Calculated properties

WZrPdSe$_6$ (Cm, no. 8) by r2SCAN+D3(BJ) → unit cell volume (Z = 2) 397.8 Å³
In$_3$ZrY$_3$Lu (P-31m, no. 162) by DFT (r2SCAN) → unit cell volume 438.2 Å³, number of atoms in the cell 16
La2Mn3O6 (P-1) by r2SCAN+U → unit cell volume (11 atoms) 176.1 Å³
Ti$_9$GeS$_{16}$ (C2/m, no. 12) by DFT (r2SCAN) → unit cell volume (Z = 2) 997.9 Å³
VY$_2$SbO$_8$ (I-4m2, no. 119) by DFT-PBEsol → unit cell volume 332.6 Å³, number of atoms in the cell 24, volume per atom 13.86 Å³
NaAu (Fd-3m) by DFT (r2SCAN) → unit cell volume 315.4 Å³, number of formula units Z 8, volume per atom 19.71 Å³
Mg3ZnZr4Bi4 (I4mm) by DFT-PBEsol → unit cell volume 564.0 Å³, number of formula units Z 2
Mo$_2$TiSiC$_4$ (P3m1, no. 156) by DFT (r2SCAN) → unit cell volume (8 atoms) 98.30 Å³
CaZn2P2 (P-3m1) by DFT-PBEsol → unit cell volume (5 atoms) 92.66 Å³
Y$_4$Ge$_3$ (I-43d, no. 220) by DFT (r2SCAN) → unit cell volume 692.4 Å³, number of formula units Z 4, volume per atom 24.73 Å³
Ga$_5$PdLa (P4/mmm, no. 123) by DFT (r2SCAN) → unit cell volume 139.0 Å³, number of formula units Z 1
BaMg2N2 (P-3m1) by DFT (r2SCAN) → unit cell volume (5 atoms) 78.55 Å³
Mg3Zn13 (Amm2) by DFT (r2SCAN) → unit cell volume 493.4 Å³, number of formula units Z 2
In$_3$Y$_6$PN$_2$ (C2/m, no. 12) by DFT-PBEsol → unit cell volume (24 atoms) 529.2 Å³
ordered Ta$_{0.5}$Nb$_{0.5}$C (P-3m1, no. 164) by DFT-PBE → unit cell volume (12 atoms) 135.2 Å³
MgCu$_7$Y$_8$O$_{20}$ (P1, no. 1) by DFT (r2SCAN) → unit cell volume (Z = 1) 471.6 Å³
NiVGeSi (Pm, no. 6) by DFT-PBE → unit cell volume 112.4 Å³, number of formula units Z 2
MnP-type palladium monosilicide (Pnma, no. 62) by r2SCAN+SOC → unit cell volume (8 atoms) 118.1 Å³
Ti2SnN (R-3m) by DFT-PBEsol → unit cell volume (hexagonal axes, Z = 3) 172.1 Å³, volume per atom 14.34 Å³
lead tetrafluoride (I4/mmm, no. 139) by PBEsol+D3(BJ) → unit cell volume 141.6 Å³, number of atoms in the cell 10, volume per atom 14.16 Å³
Ru$_5$Ta (P-62m, no. 189) by DFT (r2SCAN) → unit cell volume (6 atoms) 85.14 Å³
NiSr$_3$ (P6$_3$22, no. 182) by SevenNet-l3i5 (machine-learned potential) → unit cell volume 332.1 Å³, number of formula units Z 2
Zn$_4$Te$_2$SSe (Cm, no. 8) by DFT-PBEsol → unit cell volume 387.9 Å³, number of formula units Z 2
Ga$_3$Au$_6$Nb$_2$Ta (Cmmm, no. 65) by r2SCAN+SOC → unit cell volume 407.3 Å³, number of formula units Z 2
ZnBi$_2$O$_6$ (P-31m, no. 162) by DFT (r2SCAN) → unit cell volume 115.0 Å³, number of formula units Z 1
ReGe$_2$ (C2/m, no. 12) by DFT (r2SCAN) → unit cell volume 193.1 Å³, number of formula units Z 4, volume per atom 16.09 Å³
Mg2FeIr5B2 (P4/mbm) by DFT (r2SCAN) → unit cell volume 256.6 Å³, number of atoms in the cell 20
Al$_2$BaB$_2$O$_7$ (R32, no. 155) by DFT-PBEsol → unit cell volume (hexagonal axes) 489.6 Å³, number of formula units Z 3
zinc ferrite (R-3m, no. 166) by r2SCAN+U → unit cell volume (hexagonal axes) 236.7 Å³, number of atoms in the cell 21
HfMoWO9 (P4mm) by PET-OMat-S (machine-learned potential) → unit cell volume (Z = 1) 182.3 Å³, volume per atom 15.20 Å³
MgEr$_2$Te$_4$ (Fd-3m, no. 227) by DFT-PBE → unit cell volume 1958 Å³, number of formula units Z 8, volume per atom 34.96 Å³
Nb$_2$WHfN$_4$ (P2/m, no. 10) by PET-OMat-S (machine-learned potential) → unit cell volume 88.13 Å³, number of atoms in the cell 8